Calculations on Ca2NPdRu [P4/mmm, tetragonal] with r²SCAN yield a bandwidth of hyperbolic dispersion of 0.00 eV and an average interband ε₂ between 800 and 2500 nm of 28.
Calculations on MgZr3 [I4/mmm, tetragonal] with r²SCAN yield a bandwidth of hyperbolic dispersion of 0.00 eV and an average interband ε₂ between 800 and 2500 nm of 54.
With r²SCAN, we obtain for BNZr4 [Imma, orthorhombic] a bandwidth of hyperbolic dispersion of 0.00 eV and an average interband ε₂ between 800 and 2500 nm of 39.
Calculations on Nb4Pd2Ta5 [C2/m, monoclinic] with r²SCAN yield a bandwidth of hyperbolic dispersion of 0.00 eV and an average interband ε₂ between 800 and 2500 nm of 68.
With r²SCAN, we obtain for Zr2Zn [I4/mcm] a bandwidth of hyperbolic dispersion of 0.00 eV and an average interband ε₂ between 800 and 2500 nm of 54.
With r²SCAN, we obtain for TaNb12Sn3 [Pmmm] a bandwidth of hyperbolic dispersion of 0.00 eV and an average interband ε₂ between 800 and 2500 nm of 61.
Calculations on Ag2Au4CaSn [R-3m, rhombohedral] with r²SCAN yield a bandwidth of hyperbolic dispersion of 0.00 eV and an average interband ε₂ between 800 and 2500 nm of 52.
Calculations on Au2LaZn [Pnma, orthorhombic] with r²SCAN yield a bandwidth of hyperbolic dispersion of 0.00 eV and an average interband ε₂ between 800 and 2500 nm of 50.
Calculations on LaNi4Si [Cmmm, orthorhombic] with r²SCAN yield a bandwidth of hyperbolic dispersion of 0.00 eV and an average interband ε₂ between 800 and 2500 nm of 51.
With r2SCAN+rVV10, we obtain for IrIBr6 [C2/m] a bandwidth of hyperbolic dispersion of 0.42 eV and an average interband ε₂ between 800 and 2500 nm of 4.0.
Calculations on LaCuZn3 [Cmcm] with r²SCAN yield a bandwidth of hyperbolic dispersion of 0.00 eV and an average interband ε₂ between 800 and 2500 nm of 54.
With r²SCAN, we obtain for Au8GaSb2 [C2/m, monoclinic] a bandwidth of hyperbolic dispersion of 0.00 eV and an average interband ε₂ between 800 and 2500 nm of 55.
With r²SCAN, we obtain for Ba2CuZn2 [C2/m] a bandwidth of hyperbolic dispersion of 0.00 eV and an average interband ε₂ between 800 and 2500 nm of 41.
With r²SCAN, we obtain for CaGa5Rh2 [Immm, orthorhombic] a bandwidth of hyperbolic dispersion of 0.00 eV and an average interband ε₂ between 800 and 2500 nm of 37.
With r²SCAN, we obtain for Ga2La6N [C2/m, monoclinic] a bandwidth of hyperbolic dispersion of 0.00 eV and an average interband ε₂ between 800 and 2500 nm of 39.
With r²SCAN, we obtain for AlLaZn [Ima2, orthorhombic] a bandwidth of hyperbolic dispersion of 0.00 eV and an average interband ε₂ between 800 and 2500 nm of 42.
Calculations on CuGaLaRhSn [P4/nmm, tetragonal] with r²SCAN yield a bandwidth of hyperbolic dispersion of 0.00 eV and an average interband ε₂ between 800 and 2500 nm of 33.
Calculations on BaGa4Pt [Pmma, orthorhombic] with r²SCAN yield a bandwidth of hyperbolic dispersion of 0.00 eV and an average interband ε₂ between 800 and 2500 nm of 31.
Calculations on AlMg3 [I4/mmm, tetragonal] with r²SCAN yield a bandwidth of hyperbolic dispersion of 0.00 eV and an average interband ε₂ between 800 and 2500 nm of 54.
With r²SCAN, we obtain for Al5LaPtRh [Imm2, orthorhombic] a bandwidth of hyperbolic dispersion of 0.00 eV and an average interband ε₂ between 800 and 2500 nm of 32.
Calculations on Ca2Ag3ZnAl4 [P-4m2] with r²SCAN yield a bandwidth of hyperbolic dispersion of 0.00 eV and an average interband ε₂ between 800 and 2500 nm of 25.
Calculations on AgCa2Zn [P4/mmm, tetragonal] with r²SCAN yield a bandwidth of hyperbolic dispersion of 0.00 eV and an average interband ε₂ between 800 and 2500 nm of 6.7.
With r²SCAN, we obtain for CaMg8Ir4 [I4/mmm] a bandwidth of hyperbolic dispersion of 0.00 eV and an average interband ε₂ between 800 and 2500 nm of 30.
With r²SCAN, we obtain for AgGa3Pd4Sr2 [P-4m2, tetragonal] a bandwidth of hyperbolic dispersion of 0.00 eV and an average interband ε₂ between 800 and 2500 nm of 37.